Simulation summary

- tetragonal BaLi$_{2}$As$_{2}$ (#139): DFT (r2SCAN) total magnetic moment 0.00 μB per formula unit
- bixbyite Gd$_{2}$O$_{3}$: HSE06+D3 total spin moment 0.00 μB/formula unit
- monoclinic NaBO$_{2}$ (#14): hybrid DFT (HSE06) magnetic moment per formula unit 0.00 μB
- tetragonal Pd$_{6}$LaCa (#123): BEEF-vdW net magnetisation 0.00 μB per formula unit
- Pt4NiAu (P4/mmm): hybrid DFT (HSE06) (remark: doubtful) net magnetic moment 1.89 μB/formula unit
- SrAgBi (P63/mmc): r2SCAN+rVV10 total magnetic moment 0.00 μB per formula unit
- Mg3VH7 (P63/mmc): DFT (r2SCAN) magnetic moment per formula unit 2.00 μB
- Mn3Fe2Co3 (Pmm2): hybrid DFT (HSE06) (remark: another spin order may be lower) net magnetisation 11.46 μB per formula unit
- monoclinic Mg$_{6}$Y$_{2}$S$_{9}$ (#12): hybrid DFT (HSE06) total magnetic moment per formula unit 0.00 μ_B
- rhombohedral MgTlLiKSbSe$_{4}$ (#160): r2SCAN+rVV10 total spin moment 0.00 μB/formula unit
- monoclinic Hf$_{2}$Y$_{2}$O$_{7}$ (#9): DFT (r2SCAN) magnetic moment per formula unit 0.00 μB
- orthorhombic CuNiSb$_{2}$ (#51): DFT (r2SCAN) magnetic moment per formula unit 0.00 μB